DFT results

r2SCAN+rVV10 run on cubic GaN(100)/PbFCl-type LaSF(001) junction finished: interface separation energy = 2.08 J/m2, shortest interatomic distance across the interface = 1.69 Å, interface dipole = 2.32 eV
r2SCAN+rVV10 run on V(110) on La-ended La2SiO5(010) (X1 oxyorthosilicate structure) (remark: this method failed a lab check: a work of adhesion's change between two substrates) finished: work of interfacial separation per unit area = 1.96 J/m2, W_adh (upper limit 2 × metal surface energy) = 1.96 J/m2, θc = 109 degrees
r2SCAN+rVV10 run on trigonal MgBr₂(0001)/orthorhombic BaPdS₂(110) junction, lattice match 2 finished: interface separation energy = 0.230 J/m2, shortest interatomic distance across the interface = 3.56 Å, interface dipole = -0.164 eV
r2SCAN+rVV10 run on rhombohedral Ni₃S₂(101̄1)/fcc Al(100) junction finished: interface separation energy = 2.13 J/m2, shortest interatomic distance across the interface = 2.42 Å, contact potential Vc = 0.436 eV